According to r2SCAN, Sr6MgRu2O12 (C2/m) has a B/G ratio of 1.73, a longitudinal speed of sound of 6.36 km/s, a transverse acoustic velocity of 3.63 km/s, an average elastic wave velocity vm of 4.03 km/s, a Debye temperature TD of 501 K and a κL,min of 1.3 W/mK.
According to r2SCAN, RbAcF4 (P4/mmm) has an energy above the ground-state hull of 21 meV per atom, a cohesive energy of 5.31 eV atom⁻¹, a density of 5.49 g/cm^3 and a formation enthalpy with spin-orbit coupling of -4.011 eV atom⁻¹.
According to r2SCAN, calcium iridate (R-3c) has a width of the hyperbolic frequency range of 0.00 eV and an average imaginary part of the interband relative permittivity (800–2500 nm) of 4.7.
According to r2SCAN+rVV10, amorphous Si56B38Ca6 oxide (remark: a learned potential made the glass; the cells have voids) has a mean Born effective charge (BEC) on boron atoms of 2.24 e, a mean Born effective charge (BEC) on calcium atoms of 2.28 e, a mean Born effective charge (BEC) on oxygen atoms of -1.59 e and a mean Born effective charge (BEC) on silicon atoms of 3.20 e.
At the DD-RSH-CAM level, a Se vacancy in MgZn2Se3 (Cc) (site at 0.39 0.08 0.13, multiplicity 4, Wyckoff letter a) shows a transition level (2+/0) above Ev of 2.09 eV, a transition level (2+/0) below Ec of 1.43 eV, an acceptor level (0/1-) above Ev of 3.32 eV, an acceptor level (0/1-) below Ec of 0.20 eV, a double acceptor level (1-/2-) above Ev of 3.38 eV and a double acceptor level (1-/2-) below Ec of 0.14 eV.
At the GFN1-xTB (tight binding) level, BeCu2BrCl3 (Cm) ((010) plane strained biaxially by -1.6%) shows a calculated minimum direct band gap of 3.161 eV.
At the r2SCAN level, ScPtP (Pnma) shows a mean atomic volume of 16 Å3/atom.
According to r2SCAN, Ti2Te3 (C2/m) has a N_3d(EF) of Ti in states/(eV·Ti atom) of 0.92, a N_5s(EF) of Te in states/(eV·Te atom) of 0.013 and a N_5p(EF) of Te in states/(eV·Te atom) of 0.15.